Computed values

monoclinic Br₆LiPuRb₂ (P2₁/c, monoclinic) was studied in r²SCAN+U, where its mean Bader basin volume (Rb) equals 29.9 Å³, its mean Bader basin volume (Li) equals 4.1 Å³, its mean Bader basin volume (Pu) equals 21.2 Å³ and its mean Bader basin volume (Br) equals 42.0 Å³. V6Mo5Co (Immm) was studied in r²SCAN, where its net moment equals 0.0 μB/atom. TiNi5Pt6 (Cmmm) was studied in r²SCAN, where its plasma frequency equals 4.66 eV, its rms Fermi velocity equals 3.79 ×10⁵ m/s, its resistivity times mean free path equals 10.1 ×10⁻¹⁶ Ω m², its lowest plasma frequency equals 4.38 eV, its highest plasma frequency equals 4.85 eV and its resistivity times mean free path along best axis equals 9.62 ×10⁻¹⁶ Ω m². C6H14ClNO (P21) was studied in r²SCAN+rVV10, where its field gradient Vzz (O) equals -18.8 ×10²¹ V/m², its field gradient's asymmetry (O) equals 0.92, its quadrupole coupling size (O) equals 11.6 MHz, its highest NQR line (O) equals 3.12 MHz, its field gradient Vzz (N) equals -2.39 ×10²¹ V/m² and its field gradient's asymmetry (N) equals 0.93. Within r²SCAN, tetragonal Ga₂InTi₆ (P4₂/mnm, tetragonal) is found to have a net moment of 0.0 μB/atom. Within r²SCAN, orthorhombic Fe₂KS₃ (Cmcm, orthorhombic) (calculated at 300 K) is found to have a median speed (heat carriers along the best direction) of 2.3 km/s and a median lifetime (heat carriers along the best direction) of 1.9 ps. titanite-type CaGe2O5 (C2/c) was studied in r²SCAN, where its highest mode slope equals 6.6 cm-1/GPa, its highest mode Gruneisen parameter equals 1.01, its least Gruneisen parameter of modes from 50 cm-1 equals -1.9 and its bulk modulus equals 135 GPa. Within GGA-PBEsol, trigonal Cu₃O (P3̄1m, trigonal) (remark: without LO-TO splitting) is found to have a top optical phonon of 428 cm-1.